Co₂MnGe (100) deposited on Ni₃Sn₄ (001) by r²SCAN+rVV10 → work of separation 3.91 J/m², shortest interatomic distance across the interface 2.45 Å, ΔΦ (film relative to the substrate) -0.13 eV
CaAg (010) deposited on NdMg₂ (111) by r²SCAN+rVV10 → work of separation 1.29 J/m², shortest interatomic distance across the interface 2.85 Å, ΔΦ (film relative to the substrate) -1.07 eV
TiAl₃ (101) deposited on ZnO₂H₂ (001) by r²SCAN+rVV10 (remark: this method failed a lab check: work of separation) → work of separation 1.99 J/m²
BAs (110) deposited on YN (100) by r²SCAN+rVV10 → work of separation 0.527 J/m², shortest interatomic distance across the interface 3.10 Å, interface dipole potential 0.908 eV
InTe (100) deposited on SrZrN₂ (10-14) by r²SCAN+rVV10 (remark: this method failed a lab check: work of separation) → work of separation 0.74 J/m²
ZnAs (001) deposited on GeSe (100) by r²SCAN+rVV10 → work of separation 0.42 J/m², shortest interatomic distance across the interface 2.48 Å, interface dipole potential 0.24 eV
Au (111) deposited on SrAu₂O₄ (110) by r²SCAN+rVV10 (remark: this method failed a lab check: work of separation) → work of separation 1.21 J/m²
LaPt₂ (111) deposited on Ta₂C (0001) by r²SCAN+rVV10 → work of separation 3.73 J/m², shortest interatomic distance across the interface 2.76 Å, ΔΦ (film relative to the substrate) -1.07 eV
P63/mmc CuAlO2(10-10) on Fd-3m Si(110) by r²SCAN+rVV10 → work of separation 1.12 J/m², shortest interatomic distance across the interface 1.77 Å, interface dipole potential -0.639 eV
SrTa₂O₆ (001) deposited on La₂Zr₂O₇ (110) by r²SCAN+rVV10 → work of separation 1.33 J/m², shortest interatomic distance across the interface 2.03 Å, interface dipole potential 0.496 eV
Al(111) on KBr(110) (rock salt structure) by r²SCAN+rVV10 (remark: this method failed a lab check: a work of adhesion's change between two substrates) → work of separation 0.31 J/m², adhesion work (no more than twice the surface energy of the metal) 0.31 J/m², contact angle (CA) 134 deg
I4/mmm In(110) on Cmcm TlI(111) by r²SCAN+rVV10 (remark: this method failed a lab check: work of separation) → work of separation 0.40 J/m²
Pnma Ru4Si3(001) on Pmmn Cu3Al(001) by r²SCAN+rVV10 → work of separation 4.04 J/m², shortest interatomic distance across the interface 2.39 Å, ΔΦ (film relative to the substrate) 0.06 eV
CaTiO₃ (010) deposited on BaMg₂As₂ (0001) by r²SCAN+rVV10 → work of separation 1.45 J/m², shortest interatomic distance across the interface 1.99 Å, interface dipole potential 0.175 eV
bilayer YSe3 by r²SCAN+rVV10 (remark: this method failed a lab check: work of separation) → work of separation 0.368 J/m²
hexagonal CuI (10-10) deposited on SrSe (100), coincidence cell 2 by r²SCAN+rVV10 → work of separation 0.498 J/m², shortest interatomic distance across the interface 2.32 Å, interface dipole potential 1.65 eV